First-principles data

Formula & Symmetry & Theory & Result \\
\hline
Mg2Pt4Al3 & Cmce & r2SCAN & EFG tensor eigenvalue V_zz for Mg -0.89 ×10²¹ V/m²; magnesium electric field gradient (EFG) asymmetry parameter 0.93; Mg quadrupolar coupling constant C_Q (absolute value) 4.27 MHz; highest nuclear quadrupole resonance frequency of magnesium 1.14 MHz \\
NaSmP4O12 & P2_1/c & r2SCAN & EFG tensor eigenvalue V_zz for Na 0.69 ×10²¹ V/m²; sodium electric field gradient (EFG) asymmetry parameter 0.64; Na quadrupolar coupling constant C_Q (absolute value) 1.73 MHz; highest nuclear quadrupole resonance frequency of sodium 0.925 MHz \\
CrFeIr2 & P4/mmm & r2SCAN & EFG tensor eigenvalue V_zz for Cr -1.17 ×10²¹ V/m²; chromium electric field gradient (EFG) asymmetry parameter 0.00; Cr quadrupolar coupling constant C_Q (absolute value) 4.23 MHz; highest nuclear quadrupole resonance frequency of chromium 2.11 MHz; EFG tensor eigenvalue V_zz for Fe -1.05 ×10²¹ V/m²; iron electric field gradient (EFG) asymmetry parameter 0.00 \\
In2CrZr2S6 & C2/m & r2SCAN & EFG tensor eigenvalue V_zz for In -3.39 ×10²¹ V/m²; indium electric field gradient (EFG) asymmetry parameter 0.16; In quadrupolar coupling constant C_Q (absolute value) 63.3 MHz; highest nuclear quadrupole resonance frequency of indium 10.5 MHz; EFG tensor eigenvalue V_zz for Cr 5.14 ×10²¹ V/m²; chromium electric field gradient (EFG) asymmetry parameter 0.32 \\